1. ZrPtGe [Pnma], mobile electrons: r2SCAN with spin–orbit coupling (remark: The undoped crystal's own electrons and holes change the coefficient by 10 μV/K or more up to 10²⁰ per cm³ at 300 K, up to 10²⁰ at 600 K and up to 10²¹ at 900 K, and the second set's often at heavier doping and lower temperature too. Those values hang on the overlap, and on giving electrons and holes the same relaxation time. HSE06 gives these bands no gap) Seebeck coefficient at 900 K (doping 1e+18 per cm³) -22 μV/K, Seebeck coefficient at 900 K (doping 1e+19 per cm³) -23 μV/K, Seebeck coefficient at 900 K (doping 1e+20 per cm³) -32 μV/K, Seebeck coefficient at 900 K (doping 1e+21 per cm³) -74 μV/K
2. AuAlS2 [P63/mmc], mobile electrons: r2SCAN with spin–orbit coupling Seebeck coefficient at 900 K (doping 1e+18 per cm³) -584 μV/K, Seebeck coefficient at 900 K (doping 1e+19 per cm³) -387 μV/K, Seebeck coefficient at 900 K (doping 1e+20 per cm³) -199 μV/K, Seebeck coefficient at 900 K (doping 1e+21 per cm³) -68 μV/K
3. HgF2 [Fm-3m], holes: r2SCAN with spin–orbit coupling (remark: The undoped crystal's own electrons and holes change the coefficient by 10 μV/K or more up to 10¹⁸ per cm³ at 900 K, and the second set's often at heavier doping and lower temperature too. Those values hang on the gap, and on giving electrons and holes the same relaxation time. r2SCAN usually makes a gap too narrow. HSE06 gives these bands a gap of 2.48 eV) Seebeck coefficient at 900 K (doping 1e+18 per cm³) 407 μV/K, Seebeck coefficient at 900 K (doping 1e+19 per cm³) 628 μV/K, Seebeck coefficient at 900 K (doping 1e+20 per cm³) 437 μV/K, Seebeck coefficient at 900 K (doping 1e+21 per cm³) 249 μV/K
4. Mg2CdZnS4 [I-42m], mobile electrons: HSE06 with spin–orbit coupling Seebeck coefficient at 900 K (doping 1e+18 per cm³) -452 μV/K, Seebeck coefficient at 900 K (doping 1e+19 per cm³) -259 μV/K, Seebeck coefficient at 900 K (doping 1e+20 per cm³) -99 μV/K
5. InSe2 [C2/m], p-type carriers: r2SCAN with spin–orbit coupling (remark: The undoped crystal's own electrons and holes change the coefficient by 10 μV/K or more up to 10¹⁸ per cm³ at 600 K and up to 10¹⁹ at 900 K, and the second set's often at heavier doping and lower temperature too. Those values, of which some even have their sign reversed, hang on the gap, and on giving electrons and holes the same relaxation time. r2SCAN usually makes a gap too narrow. HSE06 gives these bands a gap of 0.87 eV) Seebeck coefficient at 900 K (doping 1e+18 per cm³) -36 μV/K, Seebeck coefficient at 900 K (doping 1e+19 per cm³) 342 μV/K, Seebeck coefficient at 900 K (doping 1e+20 per cm³) 279 μV/K, Seebeck coefficient at 900 K (doping 1e+21 per cm³) 116 μV/K
6. GaC4N2H4Cl3 [C2/c], p-type carriers: r2SCAN with spin–orbit coupling Seebeck coefficient at 900 K (doping 1e+18 per cm³) 821 μV/K, Seebeck coefficient at 900 K (doping 1e+19 per cm³) 623 μV/K, Seebeck coefficient at 900 K (doping 1e+20 per cm³) 424 μV/K, Seebeck coefficient at 900 K (doping 1e+21 per cm³) 226 μV/K
7. Ba3SrY2Sb2O12 [R3], mobile electrons: HSE06 with spin–orbit coupling Seebeck coefficient at 900 K (doping 1e+18 per cm³) -550 μV/K, Seebeck coefficient at 900 K (doping 1e+19 per cm³) -356 μV/K, Seebeck coefficient at 900 K (doping 1e+20 per cm³) -189 μV/K, Seebeck coefficient at 900 K (doping 1e+21 per cm³) -87 μV/K
8. Cu2Al2SeS3 [C2], mobile electrons: HSE06 with spin–orbit coupling Seebeck coefficient at 900 K (doping 1e+18 per cm³) -540 μV/K, Seebeck coefficient at 900 K (doping 1e+19 per cm³) -348 μV/K, Seebeck coefficient at 900 K (doping 1e+20 per cm³) -190 μV/K
9. CsKNa2Li12Si4O16 [I4/m], p-type carriers: HSE06 with spin–orbit coupling Seebeck coefficient at 900 K (doping 1e+18 per cm³) 816 μV/K, Seebeck coefficient at 900 K (doping 1e+19 per cm³) 618 μV/K, Seebeck coefficient at 900 K (doping 1e+20 per cm³) 420 μV/K, Seebeck coefficient at 900 K (doping 1e+21 per cm³) 223 μV/K
10. CaGa2As2 [R-3m], holes: r2SCAN with spin–orbit coupling (remark: The undoped crystal's own electrons and holes change the coefficient by 10 μV/K or more up to 10¹⁹ per cm³ at 600 K and up to 10¹⁹ at 900 K, and the second set's often at heavier doping and lower temperature too. Those values hang on the gap, and on giving electrons and holes the same relaxation time. r2SCAN usually makes a gap too narrow. HSE06 gives these bands a gap of 0.38 eV) Seebeck coefficient at 900 K (doping 1e+19 per cm³) 98 μV/K, Seebeck coefficient at 900 K (doping 1e+20 per cm³) 96 μV/K
11. CaZr(BO3)2 [R-3], mobile electrons: HSE06 with spin–orbit coupling Seebeck coefficient at 900 K (doping 1e+18 per cm³) -796 μV/K, Seebeck coefficient at 900 K (doping 1e+19 per cm³) -598 μV/K, Seebeck coefficient at 900 K (doping 1e+20 per cm³) -400 μV/K, Seebeck coefficient at 900 K (doping 1e+21 per cm³) -203 μV/K
12. Ag2CdO4 [I41/a], mobile electrons: r2SCAN with spin–orbit coupling (remark: The undoped crystal's own electrons and holes change the coefficient by 10 μV/K or more up to 10¹⁹ per cm³ at 900 K, and the second set's often at heavier doping and lower temperature too. Those values hang on the gap, and on giving electrons and holes the same relaxation time. r2SCAN usually makes a gap too narrow. HSE06 gives these bands a gap of 2.15 eV) Seebeck coefficient at 900 K (doping 1e+18 per cm³) -495 μV/K, Seebeck coefficient at 900 K (doping 1e+19 per cm³) -533 μV/K, Seebeck coefficient at 900 K (doping 1e+20 per cm³) -345 μV/K, Seebeck coefficient at 900 K (doping 1e+21 per cm³) -156 μV/K
13. AgZnAsS3 [Cc], p-type carriers: HSE06 with spin–orbit coupling Seebeck coefficient at 900 K (doping 1e+18 per cm³) 743 μV/K, Seebeck coefficient at 900 K (doping 1e+19 per cm³) 544 μV/K, Seebeck coefficient at 900 K (doping 1e+20 per cm³) 347 μV/K, Seebeck coefficient at 900 K (doping 1e+21 per cm³) 159 μV/K
14. spinel Sn3N4 [Fd-3m], electrons: HSE06 with spin–orbit coupling Seebeck coefficient at 900 K (doping 1e+18 per cm³) -386 μV/K, Seebeck coefficient at 900 K (doping 1e+19 per cm³) -198 μV/K, Seebeck coefficient at 900 K (doping 1e+20 per cm³) -66 μV/K
15. Ag3TaTe4 [P-43m], p-type carriers: r2SCAN with spin–orbit coupling Seebeck coefficient at 900 K (doping 1e+18 per cm³) 649 μV/K, Seebeck coefficient at 900 K (doping 1e+19 per cm³) 454 μV/K, Seebeck coefficient at 900 K (doping 1e+20 per cm³) 264 μV/K, Seebeck coefficient at 900 K (doping 1e+21 per cm³) 104 μV/K
16. CaGa2As2O7 [R32], mobile electrons: HSE06 with spin–orbit coupling Seebeck coefficient at 900 K (doping 1e+18 per cm³) -741 μV/K, Seebeck coefficient at 900 K (doping 1e+19 per cm³) -543 μV/K, Seebeck coefficient at 900 K (doping 1e+20 per cm³) -344 μV/K, Seebeck coefficient at 900 K (doping 1e+21 per cm³) -144 μV/K
17. In3SbS6 [P21/m], mobile electrons: r2SCAN with spin–orbit coupling Seebeck coefficient at 900 K (doping 1e+18 per cm³) -701 μV/K, Seebeck coefficient at 900 K (doping 1e+19 per cm³) -503 μV/K, Seebeck coefficient at 900 K (doping 1e+20 per cm³) -307 μV/K, Seebeck coefficient at 900 K (doping 1e+21 per cm³) -128 μV/K
18. Ca4TiN4 [P-1], mobile electrons: r2SCAN with spin–orbit coupling Seebeck coefficient at 900 K (doping 1e+18 per cm³) -585 μV/K, Seebeck coefficient at 900 K (doping 1e+19 per cm³) -388 μV/K, Seebeck coefficient at 900 K (doping 1e+20 per cm³) -205 μV/K, Seebeck coefficient at 900 K (doping 1e+21 per cm³) -93 μV/K
19. Sr2Mg2As3 [C2/m], mobile electrons: r2SCAN with spin–orbit coupling (remark: The undoped crystal's own electrons and holes change the coefficient by 10 μV/K or more up to 10¹⁸ per cm³ at 600 K and up to 10¹⁹ at 900 K, and the second set's often at heavier doping and lower temperature too. Those values hang on the gap, and on giving electrons and holes the same relaxation time. r2SCAN usually makes a gap too narrow. HSE06 gives these bands a gap of 1.00 eV) Seebeck coefficient at 900 K (doping 1e+18 per cm³) -46 μV/K, Seebeck coefficient at 900 K (doping 1e+19 per cm³) -370 μV/K, Seebeck coefficient at 900 K (doping 1e+20 per cm³) -226 μV/K, Seebeck coefficient at 900 K (doping 1e+21 per cm³) -50 μV/K
20. Hf2ZrNiPd3As4 [Pm], mobile electrons: r2SCAN with spin–orbit coupling (remark: The undoped crystal's own electrons and holes change the coefficient by 10 μV/K or more up to 10²⁰ per cm³ at 300 K, up to 10²¹ at 600 K and up to 10²¹ at 900 K, and the second set's often at heavier doping and lower temperature too. Those values, of which some even have their sign reversed, hang on the overlap, and on giving electrons and holes the same relaxation time. r2SCAN can close a real gap. HSE06 gives these bands no gap) Seebeck coefficient at 900 K (doping 1e+18 per cm³) 1 μV/K, Seebeck coefficient at 900 K (doping 1e+19 per cm³) 1 μV/K, Seebeck coefficient at 900 K (doping 1e+20 per cm³) -5 μV/K, Seebeck coefficient at 900 K (doping 1e+21 per cm³) -49 μV/K
21. CaZrO3 [R3c], mobile electrons: HSE06 with spin–orbit coupling Seebeck coefficient at 900 K (doping 1e+18 per cm³) -807 μV/K, Seebeck coefficient at 900 K (doping 1e+19 per cm³) -609 μV/K, Seebeck coefficient at 900 K (doping 1e+20 per cm³) -411 μV/K, Seebeck coefficient at 900 K (doping 1e+21 per cm³) -223 μV/K
22. AgGeSbO5 [C2/c], mobile electrons: r2SCAN with spin–orbit coupling (remark: The undoped crystal's own electrons and holes change the coefficient by 10 μV/K or more up to 10¹⁸ per cm³ at 900 K, and the second set's often at heavier doping and lower temperature too. Those values hang on the gap, and on giving electrons and holes the same relaxation time. r2SCAN usually makes a gap too narrow. HSE06 gives these bands a gap of 2.05 eV) Seebeck coefficient at 900 K (doping 1e+18 per cm³) -418 μV/K, Seebeck coefficient at 900 K (doping 1e+19 per cm³) -292 μV/K, Seebeck coefficient at 900 K (doping 1e+20 per cm³) -122 μV/K
23. 2H β-GaSe, p-type carriers: HSE06 with spin–orbit coupling Seebeck coefficient at 900 K (doping 1e+18 per cm³) 576 μV/K, Seebeck coefficient at 900 K (doping 1e+19 per cm³) 379 μV/K, Seebeck coefficient at 900 K (doping 1e+20 per cm³) 190 μV/K, Seebeck coefficient at 900 K (doping 1e+21 per cm³) 34 μV/K
24. NaVO2F2 [P21], mobile electrons: r2SCAN with spin–orbit coupling Seebeck coefficient at 900 K (doping 1e+18 per cm³) -837 μV/K, Seebeck coefficient at 900 K (doping 1e+19 per cm³) -638 μV/K, Seebeck coefficient at 900 K (doping 1e+20 per cm³) -440 μV/K, Seebeck coefficient at 900 K (doping 1e+21 per cm³) -238 μV/K